Computed values

1. TiTaMoAl (Pmmm): rMS-RPBEl unit cell volume 65.15 Å³, number of formula units Z 1
2. BaSrSbCl (R3m): r2SCAN+rVV10+SOC unit cell volume (hexagonal axes, Z = 3) 437.6 Å³
3. BaCF (C2/m): DFT (PBEsol) unit cell volume 250.0 Å³, number of formula units Z 4
4. WNBr (P6̄m2): DFT (LDA) unit cell volume 84.04 Å³, number of formula units Z 2, volume per atom 14.01 Å³
5. AuNCO (Pm): rev-vdW-DF2 unit cell volume (Z = 2) 116.1 Å³
6. Pr₂O₃ (R3̄c): DFT (r2SCAN) unit cell volume (hexagonal axes, 30 atoms) 514.5 Å³, volume per atom 17.15 Å³
7. HfZr₂Zn₃ (P4/mmm): PET-OMAD-S (machine-learned potential) unit cell volume (6 atoms) 106.1 Å³
8. Au₂Al₃Si₅ (P2/c): DFT (r2SCAN) unit cell volume 1544 Å³, number of formula units Z 8, volume per atom 19.30 Å³